DFT results

We ran DFT (PBEsol) on Mn substituting for Ru in Ru2Ir3Zn (P4/mmm) (5.56% Mn) and found that its density of states within about 0.4 eV of the Fermi level is 0.794 states/eV per atom, its spin polarisation near the Fermi level is 1.08 %, its net spin moment of the cell is 1.525 μB and its largest spin moment on one atom is 2.090 μB.
We ran DFT (PBEsol) on WSi2 (tungsten disilicide) (Fmmm) and found that its density of states within about 0.4 eV of the Fermi level is 0.128 states/eV per atom.
When L12 NbRu3 (Pm-3m) is calculated with r2SCAN+rVV10, the density of states within about 0.4 eV of the Fermi level is 1.045 states/eV per atom.
We ran SCAN+rVV10 on Hf4ZrS9Te (P3m1) (biaxially strained by -1% in the (0001) plane) and found that its density of states within about 0.4 eV of the Fermi level is 0.166 states/eV per atom.
We ran BEEF-vdW on Nb3As2 (niobium arsenide) (P4/m) and found that its density of states within about 0.4 eV of the Fermi level is 0.601 states/eV per atom.
We ran DFT (PBEsol) on intermetallic Pt2NiZn (P4/mmm) and found that its density of states within about 0.4 eV of the Fermi level is 0.942 states/eV per atom.
We ran r2SCAN meta-GGA on HfAlNbN3 (hafnium aluminum niobium nitride) (P3m1) and found that its density of states within about 0.4 eV of the Fermi level is 0.191 states/eV per atom.
We ran r2SCAN+SOC on intermetallic YAuAgAl (Imm2) and found that its density of states within about 0.4 eV of the Fermi level is 0.361 states/eV per atom.
When intermetallic W4Mo5 (I4/mmm) is calculated with r2SCAN+SOC, the density of states within about 0.4 eV of the Fermi level is 0.512 states/eV per atom.
When LiBa3Nb2O9 (lithium barium niobium oxide) (P-3m1) is calculated with r2SCAN meta-GGA, the density of states within about 0.4 eV of the Fermi level is 0.652 states/eV per atom.
When a Ga-for-Si substitution (site 2 of 3) in Ru7Ge2Si5 (P4/mmm) (10% Ga-doped) is calculated with TASK, the density of states within about 0.4 eV of the Fermi level is 0.144 states/eV per atom.
We ran HSEsol on Co2PdPtNi5 (P-1) (P-1 order with 0% unlike pairs) (remark: doubtful: the cells may be in different spin or electronic states, so their differences needn't come from the stated change) and found that its density of states within about 0.4 eV of the Fermi level is 0.316 states/eV per atom, its spin polarisation near the Fermi level is -37.97 % and its largest spin moment on one atom is 2.277 μB.
When a Bi-for-As substitution in Rh2AsSb (P2_1/c) (12.5% Bi-doped) is calculated with r2SCAN meta-GGA, the density of states within about 0.4 eV of the Fermi level is 0.441 states/eV per atom.
When CV2 (P-3m1) is calculated with mBEEF, the density of states within about 0.4 eV of the Fermi level is 0.534 states/eV per atom.
When 2H-NbSe2 (P63/mmc) is calculated with rMGGAC (remark: doubtful: the cells may differ in a second way, such as a distortion that only some of them made, so their differences needn't come from the stated change), the density of states within about 0.4 eV of the Fermi level is 0.699 states/eV per atom.
We ran HSE06 hybrid DFT on a neutral Ta vacancy in Ta2PdC (tantalum palladium carbide) (R-3m) (28 atoms per supercell) and found that its density of states within about 0.4 eV of the Fermi level is 0.393 states/eV per atom.